Computed values

crystal; space group; functional; energy above hull [meV/atom]; cohesive energy [eV/atom]; states at Fermi level [per eV per atom]; unenhanced Sommerfeld coefficient [mJ/(mol K²)]; density [g/cm³]; formation energy with spin-orbit coupling [eV/atom]
orthorhombic W₂RuIr₅; Amm2, orthorhombic; r²SCAN; 0.0; 7.60; 0.46; 8.64; 20.68; -0.360